Calculated properties

Crystal & Symmetry & Case & Theory & κL along c at 300 K (r2SCAN+U, phonon BTE) [W m-1 K-1] \\
\hline
layered perovskite La₂Ti₂O₇ & P2₁, No. 4 & temperature: 300 & r2SCAN+U & 1.24 \\
Cu₃HfTa₃O₁₁ & Cc, No. 9 & temperature: 300 & r2SCAN+U & 1.63 \\